Calculated properties

compound; space group; system; theory; adsorption energy of Cl by r2SCAN [eV]
Co3SiN4(010) surface; Pmn21; slab: large; r²SCAN; -0.99